First-principles data

crystal, space group, method, E_f [eV per atom]
Hf2WCN2, P3m1, DFT-r2SCAN, -0.94
cubic Co21MnMoB6, No. 216, DFT-r2SCAN, -0.12
LiLaF4, Amm2, DFT-r2SCAN, -3.93
monoclinic IrY2LaCl3, No. 11, DFT-r2SCAN, -1.86